Computed values

Q: What does DFT-r2SCAN give for ThRu3C in #221?
A: The second-order elastic constant C11 is 408 GPa, the second-order elastic constant C12 is 149 GPa and the second-order elastic constant C44 is 100 GPa.

Q: What does r2SCAN+U give for Pb2CrF7 in #14?
A: The second-order elastic constant C46 is -0.4 GPa.

Q: What does DFT-r2SCAN give for Ca2PF in Pmmn?
A: The second-order elastic constant C11 is 127 GPa, the second-order elastic constant C12 is 27.4 GPa, the second-order elastic constant C13 is 26.8 GPa, the second-order elastic constant C22 is 113 GPa, the second-order elastic constant C23 is 50.5 GPa and the second-order elastic constant C33 is 89.9 GPa.

Q: What does r2SCAN+rVV10 give for H2SeO4 in #19?
A: The second-order elastic constant C11 is 59.9 GPa, the second-order elastic constant C12 is 7.2 GPa, the second-order elastic constant C13 is 11.4 GPa, the second-order elastic constant C22 is 46.8 GPa, the second-order elastic constant C23 is 9.8 GPa and the second-order elastic constant C33 is 28.2 GPa.

Q: What does r2SCAN+rVV10 give for MgSn5Te6 in #12?
A: The second-order elastic constant C11 is 82.2 GPa, the second-order elastic constant C12 is 22.0 GPa, the second-order elastic constant C13 is 34.0 GPa, the second-order elastic constant C22 is 83.7 GPa, the second-order elastic constant C23 is 36.5 GPa and the second-order elastic constant C33 is 69.5 GPa.

Q: What does r2SCAN+U give for ZnCo2SbO6 in P1?
A: The second-order elastic constant C44 is 40.1 GPa, the second-order elastic constant C55 is 37.0 GPa, the second-order elastic constant C66 is 79.7 GPa, the second-order elastic constant C14 is -13.1 GPa, the second-order elastic constant C15 is -13.9 GPa and the second-order elastic constant C16 is 10.3 GPa.

Task: estimate the r2SCAN+rVV10 result for Ba2Au2Bi3 in C2/m.
Answer: second-order elastic constant C46 -5.1 GPa

Q: What does DFT-r2SCAN give for TiNiSi-type YbPdSn?
A: The second-order elastic constant C11 is 108 GPa, the second-order elastic constant C12 is 48.0 GPa, the second-order elastic constant C13 is 62.0 GPa, the second-order elastic constant C22 is 144 GPa, the second-order elastic constant C23 is 83.9 GPa and the second-order elastic constant C33 is 135 GPa.